Simulation summary

compound; space group; theory; ρλ figure of merit along the worst transport axis [×10⁻¹⁶ Ω m²]
Ag12Au6Al; R-3; DFT-r2SCAN; 19.1